{"formula": "Sn2Re6Se11", "sg": "R-3c", "xc": "hybrid DFT (HSE06)", "calculated energy band gap [eV]": 1.5}
{"formula": "Th3O4Se2", "sg": "I4/mmm", "xc": "hybrid DFT (HSE06)", "calculated energy band gap [eV]": 2.0}